When cubic Ga2LiPt (space group Fm-3m, cubic) is calculated with DFT (PBE), the unit cell volume (Z = 4) is 235.5 Å³.
We ran DFT-LDA on orthorhombic CoNiSi2 (space group Pmn21, orthorhombic) and found that its unit cell volume is 91.03 Å³ and its number of atoms in the cell is 8.
When orthorhombic O3PtZn (space group Cmmm, orthorhombic) is calculated with MACE-MPA-0 (machine-learned potential), the unit cell volume is 229.3 Å³, the number of formula units Z is 4 and the volume per atom is 11.47 Å³.
When tetragonal FeHgO4Pb2 (space group P4/mmm, tetragonal) is calculated with DFT (PBEsol), the unit cell volume (8 atoms) is 133.6 Å³.
We ran DFT (PBE) on KMgLaWO6 (space group F-43m) and found that its unit cell volume (Z = 4) is 506.0 Å³.
We ran DFT (PBEsol) on monoclinic AgCa5 (space group C2/m, monoclinic) and found that its unit cell volume is 421.9 Å³ and its number of atoms in the cell is 12.
We ran DFT (r2SCAN) on tetragonal Bi2O2Se (space group I4/mmm, tetragonal) and found that its unit cell volume is 186.2 Å³ and its number of atoms in the cell is 10.
When rhombohedral Ca2Pt3Rh (space group R-3m, rhombohedral) is calculated with DFT (r2SCAN), the unit cell volume (hexagonal axes, 18 atoms) is 330.1 Å³ and the volume per atom is 18.34 Å³.
When AuCd-type IrMo is calculated with DFT-LDA, the unit cell volume (Z = 2) is 57.55 Å³.
We ran r2SCAN+rVV10 on monoclinic KNaPbZn (space group P21/m, monoclinic) and found that its unit cell volume is 245.2 Å³ and its number of formula units Z is 2.
When rhombohedral AcClGeMg (space group R-3m, rhombohedral) is calculated with r2SCAN+rVV10, the unit cell volume (hexagonal axes) is 662.9 Å³ and the number of atoms in the cell is 24.
We ran DFT (r2SCAN) on trigonal CGe3Si4 (space group P3m1, trigonal) and found that its unit cell volume is 147.7 Å³ and its number of atoms in the cell is 8.